Computed values

Calculations on BaIrAsF (space group #129) with DFT (r2SCAN) yield a reflectance at a wavelength of 450 nm of 33 %, a reflectance at a wavelength of 550 nm of 35 %, a reflectance at a wavelength of 633 nm of 27 % and a reflectance at a wavelength of 650 nm of 26 %.